DFT results

r2SCAN shifted to the HSE06 gap predicts that HgBaF$_{4}$ in #15 has a refractive index n (λ → ∞) of 1.59, an optical dielectric constant of 2.53, a refractive index at a wavelength of 589 nm of 1.61, an optical anisotropy Δn in the long-wavelength limit of 0.042, a double refraction for 589 nm light of 0.045 and a ν$_{d}$ of 52. r2SCAN+rVV10 shifted to the HSE06 gap predicts that C$_{6}$H$_{4}$F$_{2}$O in #19 has a refractive index n (λ → ∞) of 1.72, an optical dielectric constant of 2.95, a refractive index at a wavelength of 589 nm of 1.76, an optical anisotropy Δn in the long-wavelength limit of 0.049, a double refraction for 589 nm light of 0.056 and a ν$_{d}$ of 25. r2SCAN+rVV10 shifted to the HSE06 gap predicts that ZnSr$_{2}$SbP in #36 has a refractive index n (λ → ∞) of 2.93, an optical dielectric constant of 8.58, a refractive index at a wavelength of 589 nm of 3.71, an optical anisotropy Δn in the long-wavelength limit of 0.242, a double refraction for 589 nm light of 0.486 and a direct absorption edge (α = 1 μm⁻¹) of 1.96 eV. r2SCAN+U shifted to the HSE06 gap gives CsGdCoO3 in Cmcm a refractive index n (λ → ∞) of 1.89, an optical dielectric constant of 3.57, a refractive index at a wavelength of 589 nm of 1.94, an optical anisotropy Δn in the long-wavelength limit of 0.108, a double refraction for 589 nm light of 0.145 and a direct absorption edge (α = 1 μm⁻¹) of 2.55 eV. r2SCAN shifted to the HSE06 gap predicts that NiLaNaH$_{6}$ in #156 has a refractive index n (λ → ∞) of 2.64, an optical dielectric constant of 6.95, a refractive index at a wavelength of 589 nm of 3.86, an optical anisotropy Δn in the long-wavelength limit of 0.388, a double refraction for 589 nm light of 1.597 and a direct absorption edge (α = 1 μm⁻¹) of 2.01 eV. r2SCAN+rVV10 shifted to the HSE06 gap gives Ca$_{3}$SbP in #62 a refractive index n (λ → ∞) of 2.79, an optical dielectric constant of 7.81, a refractive index at a wavelength of 589 nm of 3.51, an optical anisotropy Δn in the long-wavelength limit of 0.060, a double refraction for 589 nm light of 0.165 and a direct absorption edge (α = 1 μm⁻¹) of 2.00 eV. r2SCAN shifted to the HSE06 gap predicts that HfSrS$_{3}$ in #11 has a refractive index n (λ → ∞) of 2.48, an optical dielectric constant of 6.16, a refractive index at a wavelength of 589 nm of 2.70, an optical anisotropy Δn in the long-wavelength limit of 0.221, a double refraction for 589 nm light of 0.260 and a direct absorption edge (α = 1 μm⁻¹) of 2.42 eV. r2SCAN shifted to the HSE06 gap gives LaTlK$_{2}$O$_{4}$ in #10 a refractive index n (λ → ∞) of 2.01, an optical dielectric constant of 4.04, a refractive index at a wavelength of 589 nm of 2.11, an optical anisotropy Δn in the long-wavelength limit of 0.135, a double refraction for 589 nm light of 0.155 and a direct absorption edge (α = 1 μm⁻¹) of 2.68 eV.